formula, symmetry, method, density-of-states mass of conduction electrons [m0], effective conduction band density of states (300 K) [per cm³], ΔE to next CB (same spin) [eV], energy offset to the CBM of the other spin channel [eV], hole effective mass [m0], density of states effective mass of holes [m0]
RbBiCrCl₆, C2, r2SCAN+U+rVV10, 2.8, 1.2e+20, 0.94, 0.95, 13, 7.3